DFT results

According to PET-OMat-S (machine-learned potential), Al2B3As3Sb2 (#44) has a unit cell volume (Z = 2) of 390.9 Å³.
At the HSE level, Li2HfF6 (P-31m) shows a cell volume of 98.98 Å³ and a number of formula units Z of 1.
At the r²SCAN level, PbSnS2 (#38) shows a unit-cell volume (8 atoms) of 204.1 Å³.
According to r²SCAN, Co2Hf2NbN5 (#164) has a volume of the unit cell (Z = 1) of 127.4 Å³ and a volume per atom of 12.74 Å³.
According to DFT-LDA, Cd2HgS2Se (#36) has a cell volume (Z = 4) of 595.0 Å³.
According to PBE0, ordered Ba0.8Sr0.2O (#87) has a cell volume V of 407.0 Å³, a number of atoms in the cell of 20 and a volume per atom of 20.35 Å³.
At the r²SCAN level, CrNiAs2 (#58) shows a unit cell volume of 123.9 Å³ and a number of atoms in the cell of 8.
At the r²SCAN+rVV10 level, CsRbVSe3 (#12) shows a cell volume V of 831.6 Å³ and a number of atoms in the cell of 24.